Computed values

With DFT (PBEsol), we obtain for Fe4ZrSrGe4 (space group C2/m, No. 12) (FM) a density of states within about 0.2 eV of the Fermi level of 0.650 states/eV per atom, a spin polarisation near the Fermi level of -5.83 % and a largest spin moment on one atom of 1.903 μB.
Calculations on lead(IV) chloride (space group C2/c, No. 15) with r2SCAN+rVV10 yield a bulk over shear modulus of 1.70, a longitudinal sound speed of 2.11 km/s, a transverse sound speed of 1.21 km/s, a mean sound speed of 1.34 km/s, a Debye temperature of 129 K and a minimum lattice thermal conductivity of 0.26 W/(m K).